formula	space group	system	theory	calculated band gap [eV]
Hf2PdSi2 (100) surface	C2/m	17.9 Å thin film	HSE06 hybrid DFT	0.00
MgAl2GeN4	Pmn21	-	r2SCAN meta-GGA	4.08